Computed values

Formula	Symmetry	Theory	Result
Na3LiZnTeO6	C2, No. 5	r2SCAN meta-GGA	field gradient Vzz (Li) 0.06 ×10²¹ V/m²; field gradient's asymmetry (Li) 0.01; quadrupole coupling size (Li) 0.058 MHz; highest NQR line (Li) 0.029 MHz; field gradient Vzz (Zn) 2.78 ×10²¹ V/m²; field gradient's asymmetry (Zn) 0.11
K3EuSi3O8(OH)2	Pnma	r2SCAN meta-GGA	field gradient Vzz (H) 2.68 ×10²¹ V/m²; field gradient's asymmetry (H) 0.07; quadrupole coupling size (H) 0.185 MHz; highest NQR line (H) 0.142 MHz
Ta2Nb6W	P-1, No. 2	r2SCAN meta-GGA	field gradient Vzz (Ta) 2.63 ×10²¹ V/m²; field gradient's asymmetry (Ta) 0.40; quadrupole coupling size (Ta) 201 MHz; highest NQR line (Ta) 42.4 MHz; field gradient Vzz (W) -8.08 ×10²¹ V/m²; field gradient's asymmetry (W) 0.24
Y3NiIn3Si2	P-62m, No. 189	r2SCAN meta-GGA	field gradient Vzz (Y) -1.40 ×10²¹ V/m²; field gradient's asymmetry (Y) 0.58; field gradient Vzz (Ni) 1.52 ×10²¹ V/m²; field gradient's asymmetry (Ni) 0.00; quadrupole coupling size (Ni) 5.96 MHz; highest NQR line (Ni) 2.98 MHz
C15H15MnN4O5	P-1	r2SCAN+rVV10	field gradient Vzz (Mn) 3.30 ×10²¹ V/m²; field gradient's asymmetry (Mn) 0.30; quadrupole coupling size (Mn) 26.3 MHz; highest NQR line (Mn) 7.77 MHz
C12H14Br2SiZr	C2/c	r2SCAN+rVV10	field gradient Vzz (Zr) -1.19 ×10²¹ V/m²; field gradient's asymmetry (Zr) 0.49; quadrupole coupling size (Zr) 5.07 MHz; highest NQR line (Zr) 1.46 MHz; field gradient Vzz (Si) 3.09 ×10²¹ V/m²; field gradient's asymmetry (Si) 0.85
MnSn2	I4/mcm, No. 140	r2SCAN meta-GGA	field gradient Vzz (Mn) -2.76 ×10²¹ V/m²; field gradient's asymmetry (Mn) 0.00; quadrupole coupling size (Mn) 22.0 MHz; highest NQR line (Mn) 6.60 MHz; field gradient Vzz (Sn) -15.2 ×10²¹ V/m²; field gradient's asymmetry (Sn) 0.93
NaReO4	I41/a, No. 88	r2SCAN meta-GGA	field gradient Vzz (Na) -0.47 ×10²¹ V/m²; field gradient's asymmetry (Na) 0.00; quadrupole coupling size (Na) 1.18 MHz; highest NQR line (Na) 0.588 MHz; field gradient Vzz (Re) 6.58 ×10²¹ V/m²; field gradient's asymmetry (Re) 0.00
TaAgAl2	P4/mmm, No. 123	r2SCAN meta-GGA	field gradient Vzz (Al) -0.23 ×10²¹ V/m²; field gradient's asymmetry (Al) 0.00; quadrupole coupling size (Al) 0.813 MHz; highest NQR line (Al) 0.244 MHz
CaPa2S6	P-31m, No. 162	r2SCAN+rVV10	field gradient Vzz (S) -0.81 ×10²¹ V/m²; field gradient's asymmetry (S) 0.39; quadrupole coupling size (S) 1.35 MHz; highest NQR line (S) 0.693 MHz
Cr2NiPt6	Fmmm, No. 69	r2SCAN meta-GGA	field gradient Vzz (Cr) 0.80 ×10²¹ V/m²; field gradient's asymmetry (Cr) 0.99; quadrupole coupling size (Cr) 2.91 MHz; highest NQR line (Cr) 1.68 MHz; field gradient Vzz (Ni) -5.30 ×10²¹ V/m²; field gradient's asymmetry (Ni) 0.62
Ti2MnPtSb2	R3m	r2SCAN meta-GGA	field gradient Vzz (Mn) 0.02 ×10²¹ V/m²